Computed values

PET-OMAD-S (machine-learned potential) predicts that Ca4SSe3 in Cmmm, orthorhombic has a VRH shear modulus G of 34.33 GPa, a Young's modulus (Voigt–Reuss–Hill average) of 84.43 GPa, a Poisson's ratio (Hill) of 0.230, a longitudinal sound speed in the polycrystalline material of 5.186 km s⁻¹, a transverse wave speed cT in a polycrystalline solid of 3.071 km s⁻¹ and an elastic Debye temperature θD of 348.8 K. r²SCAN shifted to the HSE06 gap predicts that Y2NpO6 in Immm, orthorhombic has a theoretical absorption threshold measured from the band-gap energy of 0.26 eV, a direct absorption onset at α = 10 μm⁻¹ of 2.61 eV, a direct absorption coefficient at 589 nm of 0.00 per μm and an ideal solar cell efficiency η (thickness L = 0.5 μm, direct absorption) of 9.6 %. r2SCAN meta-GGA predicts that LaNi2Zn in Pmmn, orthorhombic has a CIELAB lightness L* of 80, a CIELAB a* (+ red, − green) of 0.00, a CIE 1976 b* coordinate of 3 and a C*ab of 3. r2SCAN meta-GGA gives hexagonal YGaO3 in P63cm a ratio of bulk modulus to shear modulus of 2.17, a vl of 7.09 km s⁻¹, a shear sound velocity of 3.79 km s⁻¹, a mean sound speed of 4.23 km s⁻¹, a ΘD of 546 K and a minimum lattice thermal conductivity κ_min of 1.5 W/m·K. r2SCAN meta-GGA predicts that Sc2GaB2 in Pmmm, orthorhombic (remark: the magnetic order is undecided) has a net magnetization of 0.0 μB per atom. r²SCAN+rVV10 predicts that NbSiTe in P4/nmm, tetragonal has a mean ε2 over 800–2500 nm (interband only, no Drude term) of 12. r2SCAN meta-GGA predicts that Ca2Ni4Ge3Si in P-4m2 has a R(450 nm) of 43 %, a R(550 nm) of 56 %, a R(633 nm) of 63 % and a R(650 nm) of 65 %. r²SCAN+rVV10 predicts that Rb2NiMnSe4 in Fddd, orthorhombic has a distance between the nearest nickel and selenium atoms of 2.33 Å, a distance between the nearest manganese and selenium atoms of 2.34 Å and a distance between the nearest rubidium and selenium atoms of 3.51 Å. r2SCAN meta-GGA predicts that La3Ir2Al4 in C2/m, monoclinic has a PDOS(EF) of lanthanum 5d orbitals per eV per atom of La of 0.94, a PDOS(EF) of lanthanum 4f orbitals per eV per atom of La of 0.077, a PDOS(EF) of iridium 5d orbitals per eV per atom of Ir of 0.32 and a PDOS(EF) of aluminum 3p orbitals per eV per atom of Al of 0.33. DD-r²SCANH with spin-orbit coupling gives ZnReSiO2N2 in P-4m2, tetragonal a theoretical band gap of 3.1 eV. r²SCAN+rVV10 gives CdMnAl4Se8 in P-4, tetragonal an electron effective mass m* of 0.42 mₑ. r2SCAN meta-GGA gives ScMg2CSb in P4/mmm, tetragonal a Sb NQCC (absolute value) of 43.4 MHz and a highest Sb NQR frequency of 13.0 MHz. r²SCAN+rVV10 gives Th2Se3 in Pnma an average volume of thorium atoms by Bader partitioning of 23.4 Å^3 and an average volume of selenium atoms by Bader partitioning of 28.0 Å^3. r2SCAN meta-GGA gives CaSn(PO4)2 in C2/m, monoclinic a compression modulus of 78 GPa. r²SCAN+U predicts that Ba3NiRu2O9 in P-3m1 has a max. atomic-sphere spin moment ms of 1.73 μ_B. r²SCAN+rVV10 predicts that SrLa3Te4 in Pm-3m, cubic has a compression modulus of 55 GPa. r²SCAN and r²SCAN+rVV10 gives BaAu2SiS4 in I222, orthorhombic a low-frequency dielectric constant of 11. r2SCAN meta-GGA predicts that Li2MgNpSe4 in P2/m, monoclinic has a max. atomic-sphere spin moment ms of 3.05 μ_B. r²SCAN+U gives CaMo3O(PO4)3 in P21/m, monoclinic an effective valence band density of states (300 K) of 3e+20 cm^-3, a splitting between the top valence band and the next same-spin band of 0.88 eV and a ΔE to VB top of opposite spin of 0.37 eV. r2SCAN meta-GGA gives K2Y4Cu4Se9 in C2/m, monoclinic a main component Vzz of the EFG tensor at K of -0.83 ×10²¹ V/m², a quadrupole asymmetry parameter for potassium of 0.01, a K NQCC (absolute value) of 1.21 MHz and a highest K NQR frequency of 0.605 MHz. r2SCAN meta-GGA gives the (100) face of CaNi2O4 in Pbcm, orthorhombic a surface energy γ of 1.0 J/m². r²SCAN+rVV10 predicts that C12H24N2O6S2V in P1, triclinic has a compression modulus of 15 GPa. r2SCAN meta-GGA gives SrAg2AlS4 in I222 an average partial charge on silver by Bader partitioning of 0.45 e, an average partial charge on strontium by Bader partitioning of 1.58 e, an average partial charge on aluminum by Bader partitioning of 2.34 e and an average partial charge on sulfur by Bader partitioning of -1.21 e. r²SCAN+rVV10 gives an IrGe (001)/GdNbO4 (010) junction a minimum distance across the interface d_min of 1.93 Å and an interface dipole of 0.77 eV.